Simulation summary

When InGa$_3$O$_6$ [P-1] is calculated with G0W0 with the Bethe-Salpeter equation (from r2SCAN), the calculated E$_g$^opt (G0W0+BSE) is 4.14 eV, the lowest direct excitonic transition energy from G₀W₀ and the Bethe–Salpeter equation is 4.18 eV and the calculated binding energy of the exciton associated with the optical gap is 0.23 eV. When (In0.25Ga0.75)2O3 (alloy) is measured, the band gap is 4.55 eV (PLD film).